1. Sr2V3O8 (space group C2/m): r2SCAN+U with the gap of HSE06, with independent particles imaginary refractive index k of the film at 365 nm 0.31, n (film, λ = 365 nm) 2.22